Simulation summary

Crystal & Symmetry & Method & Result \\
\hline
tetragonal Li$_{2}$MgS$_{4}$Ti & I$\bar{4}$2m, #121 & hybrid DFT (HSE06) & conventional cell volume 339.6 Å³; number of formula units Z 2; volume per atom 21.23 Å³ \\
trigonal Ga$_{3}$InSe$_{3}$Te & P3m1, #156 & PET-OMAD-S+D3(BJ) (machine-learned potential) & conventional cell volume (8 atoms) 202.4 Å³ \\